At the r2SCAN+D4 level, As2Se3 [R-3m] shows a magnetic moment per formula unit of 0.00 μB. According to DFT (r2SCAN), Gd13Bi3O24 [Pm, monoclinic] (remark: the magnetic order is undecided) has a magnetic moment per formula unit of 7.00 μB. According to DFT (r2SCAN), LaMg4Ni [P-62m, hexagonal] (remark: the magnetic order is undecided) has a magnetic moment per formula unit of 0.57 μB. According to hybrid DFT (HSE06), Ti2Cu3Ga [R-3m, rhombohedral] (remark: another spin order may be lower) has a magnetic moment per formula unit of 3.25 μB. According to DFT (r2SCAN), NaTi12B6N6S6 [P-62m, hexagonal] has a magnetic moment per formula unit of 0.00 μB. At the hybrid DFT (HSE06) level, Al5O6(BO3) [Cmc21, orthorhombic] shows a magnetic moment per formula unit of 0.00 μB. According to PBE+U, Gd2Pt2Cd [P4/mbm, tetragonal] (remark: other calculations of this phase find no net moment) has a magnetic moment per formula unit of 14.8 μB. At the DFT (PBEsol) level, Ti3CrCuTe8 [R3m, rhombohedral] (remark: another spin order may be lower) shows a magnetic moment per formula unit of 2.97 μB. At the DFT (r2SCAN) level, Ca5Cu2Cd [I4/mcm, tetragonal] shows a magnetic moment per formula unit of 0.00 μB. According to DFT (PBE), LiLa2BiO6 [P21/c, monoclinic] has a magnetic moment per formula unit of 0.00 μB. According to hybrid DFT (HSE06), TbNi2Si2 [I4/mmm, tetragonal] (remark: other calculations of this phase find no net moment) has a magnetic moment per formula unit of 6.30 μB. According to DFT (r2SCAN), Ni3Bi2Se2 [R-3m, rhombohedral] has a magnetic moment per formula unit of 0.00 μB. According to r2SCAN+rVV10, SrCaNF [R3m, rhombohedral] has a magnetic moment per formula unit of 0.00 μB. At the hybrid DFT (HSE06) level, Na2UO3 [C2/m, monoclinic] shows a magnetic moment per formula unit of 2.00 μB. At the DFT (PBE) level, LiSrTiH6 [F-43m, cubic] (remark: another spin order may be lower) shows a magnetic moment per formula unit of 1.00 μB. According to r2SCAN+rVV10, GaAl4Sb5 [R3m] has a magnetic moment per formula unit of 0.00 μB. According to PBE+U, BaVSi2O7 [Cmcm, orthorhombic] (remark: other calculations of this phase find no net moment) has a magnetic moment per formula unit of 1.00 μB. At the r2SCAN+rVV10 level, LiFe2IO6 [R3] shows a magnetic moment per formula unit of 0.00 μB. At the DFT (r2SCAN) level, Ni7Si [Fm-3m] shows a magnetic moment per formula unit of 3.71 μB. At the r2SCAN+rVV10 level, Zr3In2C2Bi2 [R-3m] shows a magnetic moment per formula unit of 0.00 μB. At the r2SCAN+rVV10 level, KPH2S4 [Fdd2, orthorhombic] shows a magnetic moment per formula unit of 0.00 μB. At the DFT (r2SCAN) level, HfTa2Ru3 [P4/mmm, tetragonal] shows a magnetic moment per formula unit of 1.00 μB. According to hybrid DFT (HSE06), CoTi2Se4 [C2/m, monoclinic] (remark: other calculations of this phase find no net moment) has a magnetic moment per formula unit of 1.17 μB. According to DFT (r2SCAN), Hf6Ni14Si9 [Fm-3m] has a magnetic moment per formula unit of 0.00 μB.